tin selenide (SnSe) (P2₁/m, monoclinic) was studied in r2SCAN meta-GGA (remark: The slope is steeper than 3 meV/K, far beyond any that we have tested, so it's doubtful; By 300 K the gap moves by over half of itself, which is too much for a theory of second order), where its Frohlich mass (hole) equals 0.15 m₀ and its Fröhlich-model mass m* of conduction electrons equals 0.32 m₀.
Ba2ZnO3 (C2/c) was studied in r2SCAN meta-GGA, where its Frohlich mass (hole) equals 4.3 m₀ and its Fröhlich-model mass m* of conduction electrons equals 0.38 m₀.